[GGA-PBEsol] B2 YZn (space group Pm-3m, cubic), +2% (001) biaxial strain: density = 5.754 g/cm³, average nearest-neighbor distance = 3.071 Å, smallest first-neighbour distance of yttrium = 3.071 Å, longest Y bond length in the first coordination shell = 3.071 Å
[r2SCAN+rVV10] Br4 I2 Pd1 Se2 (space group P-1, triclinic): V/N = 32 Å^3/atom
[RPBE] cadmium diarsenide (space group I4_122, tetragonal), under biaxial strain of -2.4% in the (001) plane, other dimensions fixed (remark: doubtful: the gap is so narrow that the bands may be crossed or inverted): calculated Eg (direct) = 0.886 eV
[GFN1-xTB (tight binding)] palladium, +0.75% (001) biaxial strain: energy difference ΔE with respect to the unstrained lattice = -0.133 meV atom⁻¹, direction-averaged in-plane stress σip (positive for tension) = -0.091 GPa